Simulation summary

When Cmcm Nb2B3(010) on R-3m KLaO2(0001) is calculated with r²SCAN+rVV10 with HSE06 band edges (remark: this method failed a lab check: a barrier's change between two metals on one substrate), the ΦBn is 4.42 eV and the ΦBp is 0.706 eV.